First-principles data

At the r2SCANh, of the electrons alone, at long wavelengths level, Bi$_4$O$_7$ in P-1 shows a birefringence Δn of 0.136 and an optical index n of 2.365.
According to r2SCAN meta-GGA, Sr$_3$Ag$_4$Zn$_2$ in C2/m has an elastic modulus c$_{44}$ of 16.5 GPa, an elastic modulus c$_{55}$ of 15.6 GPa, an elastic modulus c$_{66}$ of 16.6 GPa, an elastic modulus c$_{15}$ of -8.3 GPa, an elastic modulus c$_{25}$ of -8.0 GPa and an elastic modulus c$_{35}$ of -8.8 GPa.
At the r2SCAN+rVV10 level, Cs3HgCl5 in Pnma shows a calculated smallest direct gap of 3.34 eV and a bandgap calculated with spin–orbit coupling (SOC) of 3.31 eV.
According to r2SCAN and r2SCAN+rVV10, Ag$_2$WSe$_4$ in I-42m (remark: signs depend on the cell's orientation) has an ionic part of the EO coefficient r$_{41}$ of 0.64 pm/V and an ionic part of the EO coefficient r$_{63}$ of 0.48 pm/V.